Calculated properties

compound; symmetry; method; remark; result
Eu(CH₃ON)₂(HCO₂)₃; C2; r²SCAN; -; "depth of the opposite-spin VBM below the overall VBM 0.20 eV; opposite-spin conduction band edge above the CBM 3.87 eV"
Cd₅TeS₄; I-4m2; r2SCAN and r2SCAN+rVV10; signs depend on the cell's orientation; "ionic part of the EO coefficient r51 1.00 pm/V; ionic part of the EO coefficient r13 0.92 pm/V"